DFT results

S2Sb2Te (space group R3m) by r2SCAN+rVV10 -> volume of the conventional unit cell (hexagonal axes) 403.1 Å³, number of atoms in the cell 15
LaLuAl2O6 (space group I-42m) by MACE-MPA-0+D3(BJ) (machine-learned potential) -> volume of the conventional unit cell 207.4 Å³, number of formula units Z 2
NaP2S6Sm (space group P21/c) by revPBE -> volume of the conventional unit cell 974.0 Å³, number of atoms in the cell 40
CoPt3Si4Y2 (space group P-4m2) by r2SCAN+rVV10 -> volume of the conventional unit cell 165.2 Å³, number of atoms in the cell 10
Sr4Sc2C (space group I41/amd) by DFT (r2SCAN) -> volume of the conventional unit cell (28 atoms) 1028 Å³, volume per atom 36.72 Å³
Al2Ti (space group I4/mmm) by EAM (force field) -> volume of the conventional unit cell 103.3 Å³, number of formula units Z 2, volume per atom 17.21 Å³
WMoO6 (space group P4/mmm) by DFT (PBE) -> volume of the conventional unit cell (8 atoms) 111.6 Å³
rock-salt RbI (space group Fm-3m) by DFT (r2SCAN) -> volume of the conventional unit cell (8 atoms) 405.9 Å³
cubic diantimony trioxide by rVV10 -> volume of the conventional unit cell (Z = 16) 1414 Å³, volume per atom 17.68 Å³
Zr2Ru3Si4 (space group C2/c) by DFT (r2SCAN) -> volume of the conventional unit cell 1068 Å³, number of atoms in the cell 72
pyrite-type ruthenium disulphide (space group Pa-3) by rev-vdW-DF2 -> volume of the conventional unit cell 178.9 Å³, number of formula units Z 4
C4Sc3 (space group C2/m) by DFT (r2SCAN) -> volume of the conventional unit cell (14 atoms) 169.0 Å³
KSnH (space group P21/m) by DFT (PBEsol) -> volume of the conventional unit cell 158.0 Å³, number of atoms in the cell 6
cubic perovskite lanthanum orthoferrite by PET-OMat-S (machine-learned potential) -> volume of the conventional unit cell (Z = 1) 61.78 Å³
Cu2Se3Si (space group Cc) by DFT (r2SCAN) -> volume of the conventional unit cell 495.4 Å³, number of formula units Z 4
Ni5Ti3 (space group P4/mmm) by DFT (r2SCAN) -> volume of the conventional unit cell 99.76 Å³, number of formula units Z 1